Computed values

crystal; symmetry; functional; remark; result; lab value
MgMnTe4; P2_1/c; r²SCAN+rVV10; -; "distance to the convex hull 6 meV atom⁻¹; cohesive energy (E_coh) 3.11 eV per atom; mass density 5.76 g cm⁻³; formation energy per atom including spin-orbit coupling -0.550 eV per atom"; -
strontium sulfite; Pnma; DFT (r2SCAN); -; "distance to the convex hull 71 meV atom⁻¹; cohesive energy (E_coh) 5.01 eV per atom; mass density 3.94 g cm⁻³"; SrSO3 (orthorhombic): density = 3.9 g/cm³
TlBeB3O6; Pna2_1; DFT (r2SCAN); -; "distance to the convex hull 0.0 meV atom⁻¹; cohesive energy (E_coh) 6.23 eV per atom; mass density 4.27 g cm⁻³; formation energy per atom including spin-orbit coupling -2.441 eV per atom"; -
LiMnIrO6; C2; DFT (r2SCAN); -; "distance to the convex hull 147 meV atom⁻¹; cohesive energy (E_coh) 4.49 eV per atom; mass density 6.08 g cm⁻³; formation energy per atom including spin-orbit coupling -1.280 eV per atom"; -
K2S2O5; P2_1/m; DFT (r2SCAN); -; "distance to the convex hull 104 meV atom⁻¹; cohesive energy (E_coh) 4.12 eV per atom; mass density 2.34 g cm⁻³"; density = 2.34 g/cm³ (K0_1 type)
GdDyO2(OH)2; Pm; DFT (r2SCAN); 4f levels left out; "distance to the convex hull 2 meV atom⁻¹; mass density 7.10 g cm⁻³; total magnetization excluding the 4f moments of dysprosium 0.00 μB per formula unit"; -
Co3CrO8; Cc; r²SCAN+U; -; "distance to the convex hull 200 meV atom⁻¹; mass density 5.13 g cm⁻³"; -
Nd7S6Cl9; P2/c; r²SCAN+rVV10; 4f levels left out; "distance to the convex hull 27 meV atom⁻¹; mass density 4.51 g cm⁻³"; -
Ba2InIrO6; C2/m; DFT (r2SCAN); -; "distance to the convex hull 16 meV atom⁻¹; cohesive energy (E_coh) 5.11 eV per atom; mass density 7.78 g cm⁻³; formation energy per atom including spin-orbit coupling -2.059 eV per atom"; -
Sc(NH3)3Cl3; P-1; r²SCAN+rVV10; -; "distance to the convex hull 0.0 meV atom⁻¹; cohesive energy (E_coh) 3.73 eV per atom; mass density 1.80 g cm⁻³"; -
CsUTe2Cl; P21/m; r²SCAN+rVV10; -; "distance to the convex hull 76 meV atom⁻¹; cohesive energy (E_coh) 4.11 eV per atom; mass density 5.58 g cm⁻³"; -
MgGeF6·6H2O; P2_1/c; r²SCAN+rVV10; -; "distance to the convex hull 6 meV atom⁻¹; cohesive energy (E_coh) 3.89 eV per atom; mass density 2.11 g cm⁻³"; -
barium tellurite; P2_1/m; DFT (r2SCAN); -; "distance to the convex hull 0.0 meV atom⁻¹; cohesive energy (E_coh) 4.66 eV per atom; mass density 5.54 g cm⁻³; formation energy per atom including spin-orbit coupling -2.087 eV per atom"; -
BaTh(PO4)2; C2; DFT (r2SCAN); -; "distance to the convex hull 23 meV atom⁻¹; cohesive energy (E_coh) 6.32 eV per atom; mass density 5.30 g cm⁻³; formation energy per atom including spin-orbit coupling -3.197 eV per atom"; -
K2LiPSe4; Fddd; r²SCAN+rVV10; -; "distance to the convex hull 62 meV atom⁻¹; cohesive energy (E_coh) 3.17 eV per atom; mass density 3.09 g cm⁻³"; -
Tl2HgSn3Br8; R3m; r²SCAN+rVV10; -; "distance to the convex hull 138 meV atom⁻¹; cohesive energy (E_coh) 2.67 eV per atom; mass density 4.88 g cm⁻³; formation energy per atom including spin-orbit coupling -0.651 eV per atom"; -
BaNpO3; Pm-3m; r²SCAN+U; -; "distance to the convex hull 45 meV atom⁻¹; mass density 8.00 g cm⁻³"; -
VHBrCl6; P1; r²SCAN+rVV10; -; "distance to the convex hull 54 meV atom⁻¹; cohesive energy (E_coh) 2.78 eV per atom; mass density 2.50 g cm⁻³"; -
Cu2HfTeSe2; C2/m; DFT (r2SCAN); -; "distance to the convex hull 70 meV atom⁻¹; cohesive energy (E_coh) 4.32 eV per atom; mass density 7.46 g cm⁻³; formation energy per atom including spin-orbit coupling -0.740 eV per atom"; -
YCuS2; Pnma; DFT (r2SCAN); -; "distance to the convex hull 0.0 meV atom⁻¹; cohesive energy (E_coh) 5.08 eV per atom; mass density 4.34 g cm⁻³"; -
Cu3Co(PO4)4; Pm; r²SCAN+U; -; "distance to the convex hull 87 meV atom⁻¹; mass density 3.55 g cm⁻³"; -
BaZnCl4; Pnna; r²SCAN+rVV10; -; "distance to the convex hull 0.0 meV atom⁻¹; cohesive energy (E_coh) 3.76 eV per atom; mass density 3.41 g cm⁻³"; -
MnWMoO6; Pc; r²SCAN+U; -; "distance to the convex hull 68 meV atom⁻¹; mass density 6.87 g cm⁻³"; -
K3PmY2Se6; C2/m; r²SCAN+rVV10; 4f levels left out; "distance to the convex hull 2 meV atom⁻¹; mass density 4.35 g cm⁻³"; -
Ba3AgPuS6; R-3c; r²SCAN+rVV10; -; "distance to the convex hull 41 meV atom⁻¹; cohesive energy (E_coh) 4.76 eV per atom; mass density 5.36 g cm⁻³; formation energy per atom including spin-orbit coupling -1.872 eV per atom"; -
KBe2B2O4(BO3); Pmn2_1; DFT (r2SCAN); -; "distance to the convex hull 23 meV atom⁻¹; cohesive energy (E_coh) 6.30 eV per atom; mass density 2.30 g cm⁻³"; -
CaLa2Ru; P2_1/m; DFT (r2SCAN); -; "distance to the convex hull 39 meV atom⁻¹; cohesive energy (E_coh) 4.26 eV per atom; mass density 5.08 g cm⁻³"; -
Sr4Nb2O9; C2/c; DFT (r2SCAN); -; "distance to the convex hull 8 meV atom⁻¹; cohesive energy (E_coh) 6.22 eV per atom; mass density 5.26 g cm⁻³"; -
Ba2FeWO6; R-3m; r²SCAN+U; -; "distance to the convex hull 41 meV atom⁻¹; mass density 7.24 g cm⁻³"; -
Fr4AmO4; C2/m; r²SCAN+rVV10; -; "distance to the convex hull 0.0 meV atom⁻¹; mass density 8.60 g cm⁻³; formation energy per atom including spin-orbit coupling -1.930 eV per atom"; -
PbBiO2Cl; Cmcm; DFT (r2SCAN); -; "distance to the convex hull 0.0 meV atom⁻¹; cohesive energy (E_coh) 3.85 eV per atom; mass density 8.13 g cm⁻³; formation energy per atom including spin-orbit coupling -1.286 eV per atom"; density = 8.16 g/cm³ (perite)
Na3Sc2RhO6; C2/m; DFT (r2SCAN); -; "distance to the convex hull 8 meV atom⁻¹; cohesive energy (E_coh) 5.33 eV per atom; mass density 4.40 g cm⁻³"; -